First-principles data

We ran r2SCAN+rVV10 on CdBaSiS4 (Ama2) and found that its maximum longitudinal piezoelectric constant e33 is 0.22 C m⁻², its maximum longitudinal piezoelectric strain coefficient is 4.5 pC/N, its maximum piezoelectric voltage constant g33 is 60.2 mV m/N, its largest shear piezoelectric strain constant is 9.5 pC/N, its hydrostatic charge constant (dh) is 3.7 pC/N and its highest piezoelectric coupling k² for thickness-longitudinal vibration is 1.0 %.